First-principles data

KFeSe2 (C2/c) by r2SCAN+rVV10 => 1D u_rms(K) at 0 K 0.069 Å, 1D u_rms(Fe) at 0 K 0.047 Å, 1D u_rms(Se) at 0 K 0.050 Å
SrCeI4 (C2/c) by r2SCAN+U => 1D u_rms(Sr) at 0 K 0.052 Å, 1D u_rms(Ce) at 0 K 0.040 Å, 1D u_rms(I) at 0 K 0.046 Å
Sr4As2Te (Fd-3m) by r2SCAN+rVV10 => 1D u_rms(Sr) at 0 K 0.048 Å, 1D u_rms(As) at 0 K 0.048 Å, 1D u_rms(Te) at 0 K 0.047 Å
pyrite-type stannic oxide by r2SCAN meta-GGA => 1D u_rms(Sn) at 0 K 0.030 Å, 1D u_rms(O) at 0 K 0.052 Å
La4VOSe6 (P63mc) by r2SCAN meta-GGA => 1D u_rms(La) at 0 K 0.039 Å, 1D u_rms(V) at 0 K 0.046 Å, 1D u_rms(O) at 0 K 0.059 Å, 1D u_rms(Se) at 0 K 0.044 Å
A15 Mo3Ga (Pm-3n) by r2SCAN meta-GGA => 1D u_rms(Mo) at 0 K 0.031 Å, 1D u_rms(Ga) at 0 K 0.037 Å
Y2NBr2Cl (C2/m) by r2SCAN+rVV10 => 1D u_rms(Y) at 0 K 0.038 Å, 1D u_rms(N) at 0 K 0.056 Å, 1D u_rms(Br) at 0 K 0.045 Å, 1D u_rms(Cl) at 0 K 0.054 Å
TlScSe2 (R-3m) by r2SCAN+rVV10 => 1D u_rms(Tl) at 0 K 0.045 Å, 1D u_rms(Sc) at 0 K 0.048 Å, 1D u_rms(Se) at 0 K 0.043 Å
B8O (Pm) by r2SCAN meta-GGA => 1D u_rms(B) at 0 K 0.049 Å, 1D u_rms(O) at 0 K 0.046 Å
CsVS2 (C2/c) by r2SCAN+rVV10 => 1D u_rms(Cs) at 0 K 0.049 Å, 1D u_rms(V) at 0 K 0.046 Å, 1D u_rms(S) at 0 K 0.059 Å
tantalum diboride (I41/amd) by r2SCAN meta-GGA => 1D u_rms(Ta) at 0 K 0.026 Å, 1D u_rms(B) at 0 K 0.052 Å
Hg2Zn2OF6 (Fd-3m) by r2SCAN meta-GGA => 1D u_rms(Hg) at 0 K 0.035 Å, 1D u_rms(Zn) at 0 K 0.041 Å, 1D u_rms(O) at 0 K 0.060 Å, 1D u_rms(F) at 0 K 0.065 Å